{"formula": "RbNa2CuS2", "sg": "No. 139", "xc": "DFT-r2SCAN", "cell volume (12 atoms) [Å³]": 323.6}
{"formula": "La2Rh4PtBi3", "sg": "No. 115", "xc": "MACE-MPA-0 (machine-learned potential)", "cell volume (Z = 1) [Å³]": 224.5}
{"formula": "Na5Li2Mn3Se10", "sg": "C2/m", "xc": "DFT-r2SCAN", "cell volume [Å³]": 844.0, "number of formula units Z": 2}
{"formula": "K2Be3Se4", "sg": "No. 13", "xc": "DFT-r2SCAN", "cell volume [Å³]": 392.2, "number of atoms in the cell": 18}
{"formula": "ZnPdAg3", "sg": "No. 8", "xc": "PET-MAD-S 1.6 (machine-learned potential)", "cell volume [Å³]": 485.1, "number of atoms in the cell": 30}
{"formula": "BaLa3Fe4O12", "sg": "No. 8", "xc": "r2SCAN+U", "cell volume (Z = 2) [Å³]": 488.4, "volume per atom [Å³]": 12.21}
{"formula": "Sc2Ni7", "sg": "R-3m", "xc": "DFT-r2SCAN", "cell volume (hexagonal axes, 54 atoms) [Å³]": 688.5}
{"formula": "La2CuFeO6", "sg": "No. 14", "xc": "r2SCAN+U", "cell volume (20 atoms) [Å³]": 237.2}
{"formula": "InSiTe3", "sg": "No. 162", "xc": "vdW-DF2", "cell volume (10 atoms) [Å³]": 359.6}
{"formula": "Cd3Zn3Se5Te", "sg": "No. 156", "xc": "DFT-r2SCAN", "cell volume [Å³]": 321.0, "number of formula units Z": 1}
{"formula": "SrCa3Ag4", "sg": "No. 156", "xc": "DFT-PBEsol", "cell volume [Å³]": 245.9, "number of formula units Z": 1}
{"formula": "LaWRu4Ge3", "sg": "No. 123", "xc": "DFT-r2SCAN", "cell volume [Å³]": 150.9, "number of formula units Z": 1, "volume per atom [Å³]": 16.77}